Simulation summary

LAK predicts that Nb1 P1 S2 Sr1 [P4/mmm] has a unit-cell volume of 117.6 Å³ and a number of formula units Z of 1. r2SCAN gives SrO (strontium oxide) [P6₃/mmc] a cell volume V (4 atoms) of 68.07 Å³. r2SCAN gives Li3Ca8Co5Si8O32 [P-1] a unit cell volume (Z = 1) of 666.4 Å³ and a volume per atom of 11.90 Å³. OFR2 predicts that HfVSi (hafnium vanadium silicide) [P4/nmm] has a unit-cell volume (6 atoms) of 93.68 Å³. PET-OMAD-S (machine-learned potential) predicts that Y3ZrSn2 [P-4m2] has a cell volume V of 159.1 Å³, a number of formula units Z of 1 and a volume per atom of 26.52 Å³. r2SCAN predicts that Ag8 Ga7 Gd1 Hg16 S32 [P4̄2m] has a volume of the conventional unit cell of 1540 Å³, a number of formula units Z of 1 and a volume per atom of 24.07 Å³. r2SCAN+rVV10 gives Na₂SrHgSb₂ (sodium strontium mercury antimonide) [Pmc2₁] a unit-cell volume (12 atoms) of 347.4 Å³. r2SCAN gives Cu4SiGeS6 [P1] a unit cell volume of 214.2 Å³ and a number of formula units Z of 1. r2SCAN gives Ti₂W₂C₃ (titanium tungsten carbide) [R3̄m] a unit cell volume (hexagonal axes) of 240.9 Å³ and a number of atoms in the cell of 21. PET-OMAD-S (machine-learned potential) gives CaTiN2 [Pmmn] a cell volume V (8 atoms) of 104.1 Å³. HSE06 predicts that MgAlCrS₄ (magnesium aluminum chromium sulfide) [Imma] has a unit-cell volume (28 atoms) of 525.0 Å³. r2SCAN+rVV10 predicts that Os₂TaAl intermetallic [Fm3̄m] has a volume of the unit cell (16 atoms) of 235.4 Å³. PBE gives SnGeSe2 [R-3m] a volume of the unit cell (hexagonal axes, 12 atoms) of 300.8 Å³. r2SCAN gives W₂Si (tungsten silicide) [Fddd] a volume of the conventional unit cell of 691.2 Å³ and a number of atoms in the cell of 48. optB86b-vdW gives hexagonal gallium(II) sulfide a unit cell volume of 175.0 Å³, a number of atoms in the cell of 8 and a volume per atom of 21.88 Å³. r2SCAN gives K₃LiO₂ (potassium lithium oxide) [Pn3̄m] a unit-cell volume of 230.5 Å³ and a number of formula units Z of 2. PET-OMat-S (machine-learned potential) gives ordered In₀.₄Ga₀.₄Al₀.₂Sb [I4̄m2] a unit cell volume (20 atoms) of 651.6 Å³. SevenNet-0 (machine-learned potential) predicts that YRhS (yttrium rhodium sulfide) [F4̄3m] has a volume of the conventional unit cell of 246.5 Å³ and a number of formula units Z of 4. r2SCAN+rVV10 predicts that CaYbCdSb₂ (calcium ytterbium cadmium antimonide) [Cmc2₁] has a cell volume of 571.4 Å³ and a number of formula units Z of 4. r2SCAN predicts that SrPdP (strontium palladium phosphide) [P6₃/mmc] has a unit cell volume of 132.4 Å³ and a number of atoms in the cell of 6. r2SCAN gives ZrPdB (zirconium palladium boride) [P3̄m1] a unit-cell volume (6 atoms) of 84.42 Å³ and a volume per atom of 14.07 Å³. r2SCAN gives NbFe intermetallic [R3̄m] a conventional cell volume (hexagonal axes, 78 atoms) of 1150 Å³. MACE-MPA-0 (machine-learned potential) gives TlNbO₄ (thallium niobium oxide) [Cmmm] a cell volume of 166.7 Å³ and a number of atoms in the cell of 12. PBE gives rhombohedral BiAlO3 [R3c] a unit-cell volume (hexagonal axes, 30 atoms) of 340.7 Å³ and a volume per atom of 11.36 Å³.